DFT results

We ran hybrid DFT (HSE06) on TaRhPt in Imm2 (remark: doubtful: it relaxed to a cell whose proportions differ from the given one's by over 8%) and found that its volume of the unit cell (Z = 2) is 92.88 Å³.
When SrNi2Al9 in P6/mmm is calculated with DFT (PBEsol), the conventional cell volume (12 atoms) is 208.6 Å³.
We ran DFT (PBEsol) on Rb2CrBr4 in I4/mmm and found that its unit cell volume (14 atoms) is 454.1 Å³.
We ran PET-MAD-S 1.6 (machine-learned potential) on Al5InN4As2 in Cm and found that its cell volume V is 350.7 Å³ and its number of formula units Z is 2.
When (NO2)AgF4 in P-1 is calculated with r2SCAN+rVV10, the unit cell volume (8 atoms) is 99.92 Å³.
When Sn2CSi in P3m1 is calculated with PET-MAD-S 1.6 (machine-learned potential), the volume of the unit cell (Z = 1) is 85.03 Å³.
We ran DFT (r2SCAN) on Zr13Rh2 in P-1 and found that its cell volume is 326.2 Å³, its number of atoms in the cell is 15 and its volume per atom is 21.75 Å³.
We ran DFT (PBEsol) on Ba2Al2O5 in C2/m and found that its unit cell volume (Z = 2) is 250.4 Å³ and its volume per atom is 13.91 Å³.
When Nb6FeBi2 in P-62m is calculated with DFT (PBEsol), the unit cell volume (Z = 1) is 166.4 Å³.
We ran rigid-ion Morse (force field) on Mg2SnSiO6 in R3 and found that its conventional cell volume (hexagonal axes, 30 atoms) is 309.5 Å³.
We ran DFT (r2SCAN) on Ba3N2 in C2/m and found that its unit cell volume is 863.3 Å³ and its number of atoms in the cell is 30.
We ran BEEF-vdW on TaAg5 in P-62m and found that its unit cell volume is 108.5 Å³ and its number of atoms in the cell is 6.
When Ti2Cr2C3 in R3m is calculated with MACE-MPA-0 (machine-learned potential), the unit cell volume (hexagonal axes, 21 atoms) is 209.4 Å³.
When Ga2PN in P-4m2 is calculated with DFT (PBE), the unit cell volume (Z = 1) is 63.86 Å³ and the volume per atom is 15.97 Å³.
When PtSn2 in Pnnm is calculated with DFT (PBEsol), the unit cell volume (6 atoms) is 136.4 Å³ and the volume per atom is 22.73 Å³.
When LuIn2GaO6 in R3 is calculated with DFT (PBE), the unit-cell volume (hexagonal axes, 30 atoms) is 377.5 Å³.